| Compound | Symmetry | Theory | Transverse speed of sound in a polycrystal [km/s] | Elastic Debye temperature [K] |
|---|---|---|---|---|
| IrAsTe | Pca21 | PBEsol | 2.940 | 360.4 |
| monoclinic MgCu2SiS2Se2 | C2, #5 | r2SCAN | 2.660 | 326.1 |
| monoclinic Mg3Zn3GeO8 | C2/m, #12 | MACE-MPA-0 (machine-learned potential) | 3.748 | 567.6 |
| monoclinic Ba3MoO6 | C2/m, #12 | PBEsol | 1.887 | 249.9 |
| MgTi3Cu4 | R-3m | r2SCAN | 2.739 | 375.9 |
| Ru2SiGe | P3m1 | PET-OMAD-S (machine-learned potential) | 3.166 | 450.0 |